DFT results

We ran a learned potential (on structures that it relaxed and DFT didn't) on Sc2CHF in No. 156 (ion: H, by: vacancy, directions: 1) and found that its Em(V_H) along the lowest-barrier path (MLIP) is 1.02 eV.